First-principles data

Task: estimate the DFT-r2SCAN result for Mn3Pd(111) (Immm).
Answer: workfunction 4.5 eV